AlFe₄V₃ in Pmmm, no. 47 by r²SCAN => reflectance at 450 nm 50 %, reflectance at 550 nm 47 %, reflectance at 633 nm 51 %, reflectance at 650 nm 52 %
MgCu6Ge2 in P4/mmm by r²SCAN => reflectance at 450 nm 56 %, reflectance at 550 nm 57 %, reflectance at 633 nm 59 %, reflectance at 650 nm 60 %